crystal  symmetry  system  functional  remark  result  experimental value
V5Cr  P4/mmm  -  LDA  -  mean density of states in a window of roughly ±0.2 eV centred on E_F 1.527 states/eV per atom  -
Co2PdSi2  P4/mbm  -  LAK  -  calculated band gap 0.00 eV  -
Cd₂SeTe  P3m1  -  bond-order (force field)  -  cell volume per atom 30.7 Å³/atom  -
La₂Ni₃RuGa₄  P4̄m2  -  r²SCAN  -  ρλ product along the least favorable axis 28.9 ×10⁻¹⁶ Ω m²  -
Sc₅Mg₄Zn₂  Pbam  -  r²SCAN  -  Sc 3d electron count per atom (filled states) 2.1; centroid of the occupied Sc 3d PDOS (E_F = 0) -1.05 eV; Zn 3d electron count per atom (filled states) 9.9; centroid of the occupied Zn 3d PDOS (E_F = 0) -7.27 eV  -
famatinite-type Cu₃SbSe₄  -  -  r2SCAN0  -  formation energy -0.34 eV atom⁻¹  formation enthalpy = -178.6 kJ/mol (298 K, EMF)
chalcopyrite CdGeAs2  I-42d  holes  r2SCAN+SOC  The undoped crystal's own electrons and holes change the coefficient by 10 μV/K or more up to 10¹⁹ per cm³ at 600 K and up to 10¹⁹ at 900 K, and the second set's often at heavier doping and lower temperature too. Those values, of which some even have their sign reversed, hang on the gap, and on giving electrons and holes the same relaxation time. r2SCAN usually makes a gap too narrow. HSE06 gives these bands a gap of 0.52 eV  maximum power factor divided by relaxation time at 300 K with a Seebeck coefficient magnitude of at least 100 μV/K 5.0 ×10¹⁰ W/(m K² s); maximum power factor divided by relaxation time at 600 K with a Seebeck coefficient magnitude of at least 100 μV/K 24 ×10¹⁰ W/(m K² s)  -
Al₄GeSiAs₄  R3m  -  HSE06  -  calculated direct band gap 1.30 eV; ρ_calc 3.73 g cm⁻³; decomposition energy ΔE_d (compound minus competing phases) 24 meV/atom  -
Al4B6O15  R3  B on Al's site, site 3a at 0 0 0  r2SCAN with HSE06 band edges  -  ZPL position for hole capture by a center of charge -1 5.92 eV; Franck–Condon shift for hole capture at charge -1 2.03 eV; mean energy of the phonons coupled to hole capture by a centre of charge -1 100 meV; classical barrier ΔE_b for non-radiative hole capture in the -1 charge state 1.87 eV; photoluminescence peak energy for radiative recombination of a valence-band hole with the defect in charge state -1 3.89 eV; PL FWHM (300 K, hole capture, initial charge -1) 1.08 eV  -
CaMnRuGe₂  I4̄m2  -  r²SCAN  -  cell volume per atom 17.9 Å³/atom  -
C16H12CdN10S2  P-1  (011) surface, ending in H over CH, from the bulk band edges  r2SCAN+rVV10  -  surface electron affinity χ 2.56 eV  -
ScIn(PO₄)₂  I4̄m2  -  r²SCAN  -  vibrational Helmholtz free energy at 50 K 91 meV/atom; vibrational Helmholtz free energy at 100 K 90 meV/atom; vibrational Helmholtz free energy at 200 K 84 meV/atom; vibrational Helmholtz free energy at 298 K 71 meV/atom; vibrational Helmholtz free energy at 600 K 2 meV/atom; vibrational Helmholtz free energy at 1000 K -142 meV/atom  -
Hf5TiC5  C2/m  -  r2SCAN with the coupling to phonons  -  r2SCAN Sommerfeld coefficient 10.41 mJ/(mol K²)  -
Na₃Ca₂NpSe₆  C2/m  -  HSE06  -  calculated band gap 1.13 eV  -
MnGa₂TeS₃  P1  -  r2SCAN and HSE06  signs depend on the cell's orientation  e11 coefficient -0.07 C/m2; e12 coefficient -0.01 C/m2; e13 coefficient -0.04 C/m2; e14 coefficient 0.05 C/m2; e15 coefficient 0.02 C/m2; e16 coefficient -0.01 C/m2  -
TaAuNi₂  I4/mmm  on the lattice of TaRhNi2  r²SCAN  -  magnetic moment per atom 0.00 μ_B/atom  -